Within r2SCAN, CeMg<sub>5</sub>Ru<sub>2</sub> (space group P4<sub>2</sub>/ncm) is found to have a resistivity times mean free path along worst axis of 78.6 ×10⁻¹⁶ Ω m².
C<sub>6</sub>H<sub>4</sub>CuN<sub>2</sub>O<sub>10</sub> (space group C2/c) was studied in r²SCAN+rVV10, where its elastic constant (C46) equals -0.4 GPa.
Y<sub>2</sub>Pd<sub>4</sub>Zn<sub>3</sub> (space group Cmce) was studied in r2SCAN, where its nearest neighbours (Pd–Zn) equals 2.50 Å and its nearest neighbours (Y–Pd) equals 2.97 Å.
Within PET-MAD-S 1.6 (machine-learned potential), MoNi (space group Pmma) (+6.75% shear strain between [001] and [100]) is found to have a lowest optical phonon at the zone centre (negative if imaginary) of 91.54 cm⁻¹.
CaNbNO<sub>2</sub> (space group P4mm) was studied in PBEsol+DMFT, where its largest lasting moment of a d shell in the paramagnet equals 0.030 μB and its largest instantaneous moment of a d shell equals 1.451 μB.
the LaNbO<sub>4</sub>(110)/monoclinic BiVO<sub>4</sub>(11-1) heterojunction was studied in r²SCAN+rVV10 with HSE06 band edges, where its valence offset (film less substrate) equals -0.855 eV and its conduction offset (film less substrate) equals 1.27 eV.
pyrite-type PtP2 (space group Pa-3) was studied in PET-OMat-S (machine-learned potential), where its longitudinal speed of sound in a polycrystal equals 6.006 km/s, its transverse speed of sound in a polycrystal equals 3.651 km/s and its elastic Debye temperature equals 478.5 K.
Within r2SCAN, MoAs (space group P-6m2) (on the lattice of MoP) is found to have a lowest optical phonon at the zone centre (negative if imaginary) of 339.4 cm⁻¹.
Within r²SCAN+rVV10, BeO(10-10) on top of PrBr<sub>3</sub>(10-10) is found to have a work of separation of 0.339 J/m², a shortest distance across of 2.41 Å and an interface dipole of 0.286 eV.
Na<sub>2</sub>PaBr<sub>6</sub> (space group P4<sub>2</sub>/mnm) was studied in r²SCAN+rVV10 shifted to the HSE06 gap, where its onset of direct absorption at 1 per μm equals 4.73 eV, its theoretical onset above band gap equals 1.35 eV, its onset of direct absorption at 10 per μm equals 5.81 eV, its direct absorption at 589 nm equals 0.00 per μm and its efficiency of an ideal solar cell 0.5 μm thick by direct absorption equals 0.2 %.
Tl2PbAt4 (space group Cmmm) was studied in r²SCAN+rVV10, where its mean Bader basin volume (Tl) equals 33.3 Å³, its mean Bader basin volume (Pb) equals 28.9 Å³ and its mean Bader basin volume (At) equals 55.5 Å³.
Within r2SCAN, Cs<sub>2</sub>IrTe<sub>3</sub>O<sub>12</sub> (space group C2/m) is found to have a volume of 14.7 Å³/atom.